Compound & Space group & Case & Functional & Formation energy of interstitial H⁺ at the valence-band top, from H2 gas, by HSE06 [eV] \\
\hline
HgCdF4 & P4/mmm & interstitial H & the study of a defect in HSE06 (with r²SCAN+rVV10's lattice and size correction) & -2.47 \\